{"compound": "In2SnS (indium tin sulfide)", "space_group": "I-42d", "method": "PET-OMat-S (machine-learned potential)", "unit-cell volume (16 atoms) [Å³]": 516.6}
{"compound": "rhombohedral C60 polymer (C)", "space_group": "R-3m", "method": "r2SCAN+rVV10", "volume of the conventional unit cell (hexagonal axes, 180 atoms) [Å³]": 1777}
{"compound": "ordered PtS1.5Te0.5", "space_group": "P3m1", "method": "r2SCAN+D3(BJ)", "volume of the conventional unit cell [Å³]": 120.1, "number of atoms in the cell": 6}
{"compound": "GeH4", "space_group": "I-43m", "method": "optB88-vdW", "cell volume [Å³]": 142.5, "number of atoms in the cell": 10}
{"compound": "gupeiite (triiron silicide)", "method": "DFT (PBEsol)", "conventional cell volume (16 atoms) [Å³]": 169.0}
{"compound": "cubic scandia", "space_group": "Ia-3", "method": "DFT (PBE)", "cell volume (Z = 16) [Å³]": 974.3}
{"compound": "NiAl4Sn intermetallic", "space_group": "P4/mmm", "method": "DFT (PBEsol)", "conventional cell volume [Å³]": 109.8, "number of formula units Z": 1}
{"compound": "Co4N (tetracobalt nitride)", "space_group": "Pm-3m", "method": "DFT (r2SCAN)", "volume of the unit cell (Z = 1) [Å³]": 50.85}
{"compound": "MgGeP2 (magnesium germanium phosphide)", "space_group": "I-42d", "method": "DFT (PBEsol)", "conventional cell volume [Å³]": 350.4, "number of atoms in the cell": 16, "volume per atom [Å³]": 21.90}
{"compound": "Ca2SbPO6", "space_group": "Cmcm", "method": "DFT (r2SCAN)", "volume of the conventional unit cell (40 atoms) [Å³]": 607.2}
{"compound": "Ti2CoNiSi2 (titanium cobalt nickel silicide)", "space_group": "R3m", "method": "PET-OMat-S (machine-learned potential)", "unit cell volume (hexagonal axes) [Å³]": 265.6, "number of atoms in the cell": 18}
{"compound": "LuAlO3 (LuAP)", "space_group": "P63/mmc", "method": "DFT (PBE)", "unit cell volume (Z = 2) [Å³]": 114.1, "volume per atom [Å³]": 11.41}